Computed values

Crystal, Space group, Method, SOC-corrected r2SCAN band gap [eV], measured
orthorhombic Sr₂MgP₂, Cmc2₁, r2SCAN+SOC, 1.63, -
tetragonal Li₄TcH₅, I4/m, r2SCAN+SOC, 0.95, -
monoclinic Rb₂Mg₃O₄, C2/c, r2SCAN+SOC, 3.72, -
orthorhombic K₂Hg₃Sn₂S₈, Aea2, r2SCAN+SOC, 1.58, "band gap = 2.39 eV (α, orthorhombic)"
Y2SbH3, C2/m, r2SCAN+SOC, 0.37, -
LaAgAsF, P4/nmm, r2SCAN+SOC, 0.21, -
tetragonal Li₂HfZrO₂N₂, P4/mmm, r2SCAN+SOC, 0.10, -
LiLaOSe, P4/nmm, r2SCAN+SOC, 3.20, -
trigonal BaInBi, P3m1, r2SCAN+SOC, 0.26, -
monoclinic Ba₃PbO₄, C2/m, r2SCAN+SOC, 2.51, -
orthorhombic BaCdS₂, Pnma, r2SCAN+SOC, 2.15, -
monoclinic Y(OH)₂Br, P2₁/m, r2SCAN+SOC, 4.26, -
rhombohedral Na₃NiCo₃O₈, R3̄m, r2SCAN+SOC, 0.80, -
triclinic C₅H₆N₂O₂S, P1̄, r2SCAN+SOC, 4.04, -
orthorhombic Sr₂SiSe₄, Pnma, r2SCAN+SOC, 2.87, -
hexagonal RaCdOSe, P6₃mc, r2SCAN+SOC, 1.67, -